{"compound": "tetragonal Ge2ZrSnO6", "space_group": "P4/mmm, #123", "method": "HSE06", "density [g/cm^3]": 5.634, "mean nearest-neighbor separation [Å]": 2.174, "a-axis lattice constant [Å]": 4.064, "lattice constant c [Å]": 8.053, "avg. NN distance at the Ge site (12 neighbors) [Å]": 2.865}
{"compound": "monoclinic Ba14Fe6O43As8", "space_group": "C2, #5", "method": "r2SCAN+U", "density [g/cm^3]": 5.45}
{"compound": "rhombohedral KMn4Se8 (potassium manganese selenide)", "space_group": "R-3m, #166", "method": "r²SCAN", "density [g/cm^3]": 4.02, "energy relative to the most stable decomposition products [meV atom⁻¹]": 1, "cohesive energy [eV per atom]": 3.42, "N(EF) [per eV per atom]": 0.37}
{"compound": "trigonal ScTiIrO6 (scandium titanium iridium oxide)", "space_group": "P-31c, #163", "method": "r²SCAN", "density [g/cm^3]": 6.30}
{"compound": "trigonal Sn-Ni-Au-In compound SnNi3Au3In3", "space_group": "P3m1, #156", "method": "r²SCAN", "density [g/cm^3]": 10.68, "mean nearest-neighbor separation [Å]": 2.607, "a-axis lattice constant [Å]": 4.205, "lattice constant c [Å]": 12.49, "avg. NN distance at the Sn site (11 neighbors) [Å]": 3.035}
{"compound": "monoclinic Bi3SbAs2", "space_group": "Cm, #8", "method": "r²SCAN", "density [g/cm^3]": 8.10, "energy relative to the most stable decomposition products [meV atom⁻¹]": 47, "cohesive energy [eV per atom]": 2.49, "N(EF) [per eV per atom]": 0.084}
{"compound": "Ga15RuN16", "space_group": "Cm", "method": "r²SCAN", "density [g/cm^3]": 6.20, "energy relative to the most stable decomposition products [meV atom⁻¹]": 107, "cohesive energy [eV per atom]": 4.43}
{"compound": "orthorhombic Pd5As3 (palladium arsenide)", "space_group": "Imm2, #44", "method": "r2SCAN+rVV10", "density [g/cm^3]": 9.56, "energy relative to the most stable decomposition products [meV atom⁻¹]": 35, "cohesive energy [eV per atom]": 4.27, "N(EF) [per eV per atom]": 0.30}
{"compound": "monoclinic Al4Cu4TeS7", "space_group": "Pm, #6", "method": "SCAN", "density [g/cm^3]": 3.86}
{"compound": "cubic NiBeSi (nickel beryllium silicide)", "space_group": "F-43m, #216", "method": "r²SCAN", "density [g/cm^3]": 4.50, "energy relative to the most stable decomposition products [meV atom⁻¹]": 157, "cohesive energy [eV per atom]": 4.62, "N(EF) [per eV per atom]": 0.38}
{"compound": "Ta5B6", "space_group": "Cmmm", "method": "r²SCAN", "density [g/cm^3]": 13.76, "energy relative to the most stable decomposition products [meV atom⁻¹]": 13, "cohesive energy [eV per atom]": 7.83, "N(EF) [per eV per atom]": 0.25}
{"compound": "rhombohedral Mn-Pd compound Mn3Pd", "space_group": "R-3m, #166", "method": "r²SCAN", "density [g/cm^3]": 7.68, "energy relative to the most stable decomposition products [meV atom⁻¹]": 31, "cohesive energy [eV per atom]": 3.70, "N(EF) [per eV per atom]": 0.49}
{"compound": "triclinic CaFeN4 (calcium iron nitride)", "space_group": "P-1, #2", "method": "r²SCAN", "density [g/cm^3]": 3.67, "cohesive energy [eV per atom]": 4.52}
{"compound": "triclinic KNa11Al4F24 (potassium sodium aluminum fluoride)", "space_group": "P1, #1", "method": "r²SCAN", "density [g/cm^3]": 3.01, "energy relative to the most stable decomposition products [meV atom⁻¹]": 10, "cohesive energy [eV per atom]": 4.61}
{"compound": "tetragonal CrFeTeO6", "space_group": "P42nm, #102", "method": "r²SCAN", "density [g/cm^3]": 5.78, "energy relative to the most stable decomposition products [meV atom⁻¹]": 0, "cohesive energy [eV per atom]": 4.71}
{"compound": "monoclinic InCr5Se8 (indium chromium selenide)", "space_group": "Cm, #8", "method": "r²SCAN", "density [g/cm^3]": 5.48}
{"compound": "BaPd2Zn3", "space_group": "P6/mmm", "method": "r2SCAN+rVV10", "density [g/cm^3]": 7.87, "energy relative to the most stable decomposition products [meV atom⁻¹]": 44, "cohesive energy [eV per atom]": 3.17, "N(EF) [per eV per atom]": 0.50}
{"compound": "orthorhombic HfSiGe2O8", "space_group": "Pmmm, #47", "method": "r²SCAN", "density [g/cm^3]": 6.734, "mean nearest-neighbor separation [Å]": 1.869, "a-axis lattice constant [Å]": 2.906, "cell length b [Å]": 6.376, "lattice constant c [Å]": 6.386, "avg. NN distance at the Si site (6 neighbors) [Å]": 1.875}
{"compound": "triclinic Cu3In9Se14 (copper indium selenide)", "space_group": "P1, #1", "method": "r²SCAN", "density [g/cm^3]": 5.26, "energy relative to the most stable decomposition products [meV atom⁻¹]": 36, "cohesive energy [eV per atom]": 3.24}
{"compound": "amorphous Si79Ca21 oxynitride with 56% N", "method": "r2SCAN+rVV10", "remark": "a learned potential made the glass", "density [g/cm^3]": 2.824, "elastic modulus [GPa]": 138.408, "cation coordination number (mean)": 4.379, "mean bond distance [Å]": 1.914, "formation energy E_f [eV per atom]": -1.959}
{"compound": "trigonal V2Ta3CN4", "space_group": "P3m1, #156", "method": "r²SCAN", "density [g/cm^3]": 11.75, "mean nearest-neighbor separation [Å]": 2.149, "a-axis lattice constant [Å]": 2.892, "lattice constant c [Å]": 13.90, "avg. NN distance at the V site (6 neighbors) [Å]": 2.121}
{"compound": "Pd3S", "space_group": "Cmcm", "method": "r2SCAN-L", "density [g/cm^3]": 9.03, "N(EF) [per eV per atom]": 0.28, "observed": "Pd3S (Ama2): density 9.57 g/cm³ (single crystal, calculated from measured cell, X-ray)"}
{"compound": "Cd2NbSbO7", "space_group": "Imma", "method": "r²SCAN", "density [g/cm^3]": 6.59, "energy relative to the most stable decomposition products [meV atom⁻¹]": 0, "cohesive energy [eV per atom]": 4.75}
{"compound": "triclinic Ba2Sb3AsBi2", "space_group": "P1, #1", "method": "r²SCAN", "density [g/cm^3]": 6.487, "mean nearest-neighbor separation [Å]": 2.931, "a-axis lattice constant [Å]": 5.416, "cell length b [Å]": 7.797, "lattice constant c [Å]": 8.022, "average distance between As and its 2 nearest neighbours [Å]": 2.697}
{"compound": "amorphous silicon aluminum boron zirconium oxynitride (Al/(Si+Al+B+Zr) = 0.24, B/(Si+Al+B+Zr) = 0.18, Zr/(Si+Al+B+Zr) = 0.05, N/(N+O) = 0.22)", "method": "r2SCAN+rVV10", "remark": "a learned potential made the glass", "density [g/cm^3]": 2.611, "elastic modulus [GPa]": 90.870, "cation coordination number (mean)": 3.957, "mean bond distance [Å]": 1.692, "formation energy E_f [eV per atom]": -2.487}
{"compound": "Fe0.57Ni0.14Si0.07B0.22 metallic glass", "method": "r²SCAN", "remark": "a learned potential made the glass", "density [g/cm^3]": 7.20}
{"compound": "Sc2ZrFe", "space_group": "Cmcm", "method": "PBEsol", "density [g/cm^3]": 5.09, "energy relative to the most stable decomposition products [meV atom⁻¹]": 8, "N(EF) [per eV per atom]": 1.10}
{"compound": "Cu2AlBS4", "space_group": "I-4", "method": "r²SCAN", "density [g/cm^3]": 3.77, "energy relative to the most stable decomposition products [meV atom⁻¹]": 12, "cohesive energy [eV per atom]": 4.37}
{"compound": "hexagonal Laves phase Be2W", "method": "r²SCAN", "density [g/cm^3]": 10.75, "energy relative to the most stable decomposition products [meV atom⁻¹]": -97, "cohesive energy [eV per atom]": 5.51, "N(EF) [per eV per atom]": 0.31, "observed": "density 10.744 g/cm³ (X-ray density)"}
{"compound": "a-Si0.61Ge0.26Ba0.13O1.87", "method": "r2SCAN+rVV10", "remark": "a learned potential made the glass", "density [g/cm^3]": 3.250, "elastic modulus [GPa]": 58.106, "cation coordination number (mean)": 4.512, "mean bond distance [Å]": 1.928, "formation energy E_f [eV per atom]": -2.693}
{"compound": "orthorhombic Sc6SiGeS4", "space_group": "Pmmn, #59", "system": "superlattice with a 2 + 2 repeat", "method": "r²SCAN", "density [g/cm^3]": 3.675, "mean nearest-neighbor separation [Å]": 2.652, "a-axis lattice constant [Å]": 3.750, "cell length b [Å]": 5.311, "lattice constant c [Å]": 22.63, "average distance between Ge and its 6 nearest neighbours [Å]": 2.658}
{"compound": "tetragonal Ga3CuP2S2", "space_group": "P-4m2, #115", "method": "r2SCAN+rVV10", "density [g/cm^3]": 4.30, "energy relative to the most stable decomposition products [meV atom⁻¹]": 15, "cohesive energy [eV per atom]": 3.91}